First-principles data

## Ca-Mg-Au compound CaMgAu₆ [Pmm2]
DFT (r2SCAN) results
mean Bader basin volume (Ca): 11.5 Å³
mean Bader basin volume (Mg): 5.8 Å³
mean Bader basin volume (Au): 21.8 Å³

## Ni7IrZn4 [P-1]
DFT (r2SCAN) results
mean Bader basin volume (Ni): 11.2 Å³
mean Bader basin volume (Ir): 16.5 Å³
mean Bader basin volume (Zn): 10.9 Å³

## C₁₆H₁₀N₄ [P-1]
r2SCAN+rVV10 results
mean Bader basin volume (C): 9.6 Å³
mean Bader basin volume (H): 6.2 Å³
mean Bader basin volume (N): 15.2 Å³

## Dy-Co-Sn compound DyCoSn [Pnma]
DFT (r2SCAN) results
mean Bader basin volume (Dy): 17.7 Å³
mean Bader basin volume (Co): 17.6 Å³
mean Bader basin volume (Sn): 27.2 Å³